First-principles data

anatase (TiO2)
functional: a learned potential, harmonic, on a structure that the potential relaxed and DFT didn't
MLIP ratio of the top to the bottom of the first phonon gap (1 if gapless): 1
zero-point vibrational energy (ZPVE) from a machine-learning interatomic potential: 74.1 meV/atom
S_vib (298 K, MLIP): 49.8 J/(mol K)
observed: standard entropy 49.92 J/(mol K) (anatase, 298 K)

ScZr2Ir3 [P-3m1]
functional: DFT-r2SCAN
energy above hull (E_hull): 84 meV/atom
E_coh: 7.07 eV per atom
electronic density of states at the Fermi level N(EF): 0.83 per eV per atom
band value of the electronic specific heat coefficient: 11.70 mJ/(mol K²)
theoretical density: 12.7 g/cm3
formation energy E_f calculated with spin–orbit coupling (SOC): -0.923 eV per atom

W3VCN [Imm2, No. 44], -3% biaxial strain in the (010) plane
functional: PBEsol+DMFT
Sommerfeld coefficient γ: 5.652 mJ/(mol K²)

Sn5As4Se [C2/m, No. 12]
functional: DFT-r2SCAN
energy above hull (E_hull): 50 meV/atom
E_coh: 3.13 eV per atom
electronic density of states at the Fermi level N(EF): 0.44 per eV per atom
band value of the electronic specific heat coefficient: 10.3 mJ/(mol K²)
theoretical density: 6.64 g/cm3
formation energy E_f calculated with spin–orbit coupling (SOC): -0.096 eV per atom

Nb-Rh-Au compound Nb6RhAu [Pm-3, No. 200]
functional: DFT-PBEsol
average linear CTE at room temperature: 6.564 ×10⁻⁶ K⁻¹
mean Gruneisen parameter ⟨γ⟩ (300 K): 1.739
isobaric heat capacity Cp at room temperature: 197.52 J/(mol K)
entropy at 298.15 K: 280.96 J/(mol K)

MgCu2-type GdAl2
functional: DFT-r2SCAN
energy above hull (E_hull): 0.0 meV/atom
E_coh: 4.30 eV per atom
electronic density of states at the Fermi level N(EF): 0.34 per eV per atom
band value of the electronic specific heat coefficient: 2.40 mJ/(mol K²)
theoretical density: 5.72 g/cm3
observed: density 5.689 g/cm³ (X-ray density)

Ca-Zn-In compound Ca6Zn5In [Cmmm, No. 65]
functional: DFT-r2SCAN
energy above hull (E_hull): 41 meV/atom
E_coh: 2.14 eV per atom
electronic density of states at the Fermi level N(EF): 0.60 per eV per atom
band value of the electronic specific heat coefficient: 16.8 mJ/(mol K²)
theoretical density: 3.76 g/cm3

Sc-Pt-Zn compound Sc4Pt2Zn [R-3m, No. 166]
functional: DFT-r2SCAN
energy above hull (E_hull): 31 meV/atom
E_coh: 5.06 eV per atom
electronic density of states at the Fermi level N(EF): 0.57 per eV per atom
band value of the electronic specific heat coefficient: 9.45 mJ/(mol K²)
theoretical density: 7.67 g/cm3
formation energy E_f calculated with spin–orbit coupling (SOC): -0.930 eV per atom

Cs2NaTlF6 (cesium sodium thallium fluoride) [Fm-3m, No. 225]
functional: DFT-r2SCAN
S_vib(50 K): 50 J/(mol K)
S_vib(100 K): 135 J/(mol K)
S_vib(200 K): 264 J/(mol K)
S_vib(298 K): 353 J/(mol K)
S_vib(600 K): 520 J/(mol K)
S_vib(1000 K): 645 J/(mol K)

Sc-Pt-Pd-Zn compound ScPtPdZn [I-4m2, No. 119], (100) facet, 6.1 Å film
functional: PBEsol+DMFT
Sommerfeld coefficient γ: 6.048 mJ/(mol K²)

Ni3Ga2Te2 (nickel gallium telluride) [R-3m, No. 166]
functional: DFT-r2SCAN
energy above hull (E_hull): 300 meV/atom
E_coh: 3.50 eV per atom
electronic density of states at the Fermi level N(EF): 0.47 per eV per atom
band value of the electronic specific heat coefficient: 7.84 mJ/(mol K²)
theoretical density: 6.68 g/cm3
formation energy E_f calculated with spin–orbit coupling (SOC): -0.046 eV per atom

Nb-Al compound NbAl5 [P6322, No. 182]
functional: PBEsol+DMFT
Sommerfeld coefficient γ: 12.726 mJ/(mol K²)

V-Rh compound VRh [Cmmm, No. 65]
functional: PBEsol+DMFT
Sommerfeld coefficient γ: 6.010 mJ/(mol K²)

orthorhombic Bi2SiO5 [Cmc21, No. 36]
functional: a learned potential, harmonic, at constant volume, without any electrons' part, on a structure that the potential relaxed and DFT didn't
constant-volume heat capacity CV at 298 K (MLIP, harmonic approximation): 149.6 J/(mol K)

VTaP2 (vanadium tantalum phosphide) [P-3m1, No. 164]
functional: PBEsol+DMFT
Sommerfeld coefficient γ: 7.060 mJ/(mol K²)

AgCuInGaTe4 [I-4, No. 82]
functional: r²SCAN+rVV10
constant-volume heat capacity at 50 K: 93.6 J/(mol K)
constant-volume heat capacity at 100 K: 153.6 J/(mol K)
constant-volume heat capacity at 200 K: 185.6 J/(mol K)
constant-volume heat capacity at 298 K: 192.8 J/(mol K)
constant-volume heat capacity at 600 K: 197.6 J/(mol K)
constant-volume heat capacity at 1000 K: 199.2 J/(mol K)